DFT results

Q: What does DFT-r2SCAN give for CaLa$_5$ (space group C2/m)?
A: The unit cell volume (12 atoms) is 469.7 Å³.